Calculated properties

- MnTlOF3 [No. 4]: DFT (r2SCAN) total magnetic moment per formula unit 0.00 μB